[r2SCAN+U] Fe5O8 (space group C2/m): hole eff. mass (b direction) = 0.70 m_0, hole mass parallel to the c-axis = 3.5 m_0
[DFT-r2SCAN] Hf5Si3 (space group P63/mcm, #193), at 300 K: median mean free path Λ of thermal energy carriers = 130 nm, median heat-carrier speed = 2.6 km/s, median lifetime of the phonons responsible for heat conduction = 58 ps